With r2SCAN + spin-orbit coupling, we obtain for La6CrO12 in R-3 (remark: The undoped crystal's own electrons and holes change the coefficient by 10 μV/K or more up to 10¹⁹ per cm³ at 900 K, and the second set's often at heavier doping and lower temperature too. Those values hang on the gap, and on giving electrons and holes the same relaxation time. r2SCAN usually makes a gap too narrow. HSE06 gives these bands a gap of 2.03 eV; The holes are so heavy that they may hop rather than move in bands, which the calculation assumes) a thermoelectric power of the undoped crystal at 600 K of 678 μV K⁻¹ and a thermoelectric power of the undoped crystal at 900 K of 512 μV K⁻¹.
With r2SCAN + spin-orbit coupling, we obtain for Cu2CdSnTe2Se2 in Fmm2 (remark: The undoped crystal's own electrons and holes change the coefficient by 10 μV/K or more up to 10¹⁹ per cm³ at 300 K, up to 10²⁰ at 600 K and up to 10²⁰ at 900 K, and the second set's often at heavier doping and lower temperature too. Those values, of which some even have their sign reversed, hang on the overlap, and on giving electrons and holes the same relaxation time. r2SCAN can close a real gap. HSE06 gives these bands a gap of 0.39 eV) a Seebeck coefficient S_a of the undoped material at 300 K of 28 μV K⁻¹, a Seebeck coefficient S_a of the undoped material at 600 K of 10 μV K⁻¹, a Seebeck coefficient S_a of the undoped material at 900 K of 9 μV K⁻¹, a Seebeck coefficient along b at zero doping and T = 300 K of -83 μV K⁻¹, a Seebeck coefficient along b at zero doping and T = 600 K of -98 μV K⁻¹ and a Seebeck coefficient along b at zero doping and T = 900 K of -91 μV K⁻¹.
Calculations on La2Ti2O5S2 in I4/mmm with r2SCAN + spin-orbit coupling (remark: The undoped crystal's own electrons and holes change the coefficient by 10 μV/K or more up to 10¹⁸ per cm³ at 900 K, and the second set's often at heavier doping and lower temperature too. Those values hang on the gap, and on giving electrons and holes the same relaxation time. r2SCAN usually makes a gap too narrow. HSE06 gives these bands a gap of 1.98 eV) yield a thermoelectric power of the undoped crystal at 600 K of -68 μV K⁻¹ and a thermoelectric power of the undoped crystal at 900 K of -98 μV K⁻¹.
Calculations on Ga2Te5 in Cc with r2SCAN + spin-orbit coupling (remark: The undoped crystal's own electrons and holes change the coefficient by 10 μV/K or more up to 10¹⁹ per cm³ at 900 K, and the second set's often at heavier doping and lower temperature too. Those values hang on the gap, and on giving electrons and holes the same relaxation time. r2SCAN usually makes a gap too narrow. HSE06 gives these bands a gap of 1.11 eV) yield a thermoelectric power of the undoped crystal at 600 K of -173 μV K⁻¹ and a thermoelectric power of the undoped crystal at 900 K of -120 μV K⁻¹.
With HSE06 + spin-orbit coupling, we obtain for AsP3 in Cm a Seebeck coefficient α (undoped, direction of maximum σ, T = 300 K) of 564 μV K⁻¹, a Seebeck coefficient α (undoped, direction of maximum σ, T = 600 K) of 316 μV K⁻¹, a Seebeck coefficient α (undoped, direction of maximum σ, T = 900 K) of 230 μV K⁻¹, a Seebeck coefficient α without doping (second most conductive axis, T = 300 K) of -964 μV K⁻¹, a Seebeck coefficient α without doping (second most conductive axis, T = 600 K) of -562 μV K⁻¹ and a Seebeck coefficient α without doping (second most conductive axis, T = 900 K) of -429 μV K⁻¹.
Calculations on rhombohedral Bi with r2SCAN + spin-orbit coupling (remark: The undoped crystal's own electrons and holes change the coefficient by 10 μV/K or more up to 10¹⁹ per cm³ at 300 K, up to 10²⁰ at 600 K and up to 10²⁰ at 900 K, and the second set's often at heavier doping and lower temperature too. Those values, of which some even have their sign reversed, hang on the overlap, and on giving electrons and holes the same relaxation time. r2SCAN can close a real gap. HSE06 gives these bands no gap) yield a thermoelectric power of the undoped crystal at 300 K of -78 μV K⁻¹, a thermoelectric power of the undoped crystal at 600 K of -33 μV K⁻¹ and a thermoelectric power of the undoped crystal at 900 K of -12 μV K⁻¹.
With HSE06 + spin-orbit coupling, we obtain for CaLa2Ta2N6 in I4/mmm a Seebeck coefficient S_a of the undoped material at 600 K of -378 μV K⁻¹ and a Seebeck coefficient S_a of the undoped material at 900 K of -248 μV K⁻¹.
With r2SCAN + spin-orbit coupling, we obtain for Zn2SnGeN4 in I-4 (remark: The undoped crystal's own electrons and holes change the coefficient by 10 μV/K or more up to 10¹⁸ per cm³ at 900 K, and the second set's often at heavier doping and lower temperature too. Those values hang on the gap, and on giving electrons and holes the same relaxation time. r2SCAN usually makes a gap too narrow. HSE06 gives these bands a gap of 2.03 eV) a Seebeck coefficient S_a of the undoped material at 900 K of -457 μV K⁻¹ and a Seebeck coefficient S_c of the undoped material at 900 K of -432 μV K⁻¹.